Calculated properties

* Ta2Ti2Cu3 (P3m1): EAM (force field) unit cell volume (Z = 1) 106.1 Å³, volume per atom 15.16 Å³